First-principles data

Ca3Mn2FeGe3 in Cmme / r²SCAN / unit cell volume: 756.7 Å³ / number of atoms in the cell: 36
cubic MgS₂ in Pa3̄ / PET-OMAD-S (machine-learned potential) / cell volume: 223.2 Å³ / number of atoms in the cell: 12
CaMg5As4 in P-3m1 / r²SCAN / volume of the unit cell: 222.2 Å³ / number of formula units Z: 1
monoclinic Co(VO)₂(PO₄)₂ in P2₁/c / r²SCAN+U / unit cell volume: 341.7 Å³ / number of formula units Z: 2 / volume per atom: 11.39 Å³